{"formula": "CSi2N4", "sg": "No. 11", "xc": "r²SCAN", "cell volume (14 atoms) [Å³]": 125.8}
{"formula": "lithium magnesium iridium arsenide (LiMgIr2As)", "sg": "No. 9", "xc": "r²SCAN", "unit cell volume [Å³]": 349.4, "number of formula units Z": 4, "volume per atom [Å³]": 17.47}
{"formula": "MnPtPdNi", "sg": "Pmmm", "xc": "GGA-PBEsol", "unit cell volume [Å³]": 52.91, "number of atoms in the cell": 4}
{"formula": "lithium oxide (Li2O)", "sg": "No. 225", "xc": "MS2", "unit cell volume [Å³]": 98.51, "number of atoms in the cell": 12, "volume per atom [Å³]": 8.209}
{"formula": "copper silicide (CuSi)", "sg": "No. 194", "xc": "GGA-PBEsol", "volume of the conventional unit cell [Å³]": 66.25, "number of formula units Z": 2}
{"formula": "indium gallium arsenide (InGa3As4)", "sg": "No. 160", "xc": "PET-MAD-S 1.6 (machine-learned potential)", "cell volume V (hexagonal axes) [Å³]": 581.4, "number of formula units Z": 3}
{"formula": "hafnium indium carbide (Hf2In2C)", "sg": "No. 166", "xc": "r²SCAN", "conventional cell volume (hexagonal axes) [Å³]": 291.5, "number of formula units Z": 3, "volume per atom [Å³]": 19.44}
{"formula": "lithium selenide (LiSe8)", "sg": "No. 12", "xc": "DFT-LDA", "unit cell volume (Z = 2) [Å³]": 421.9}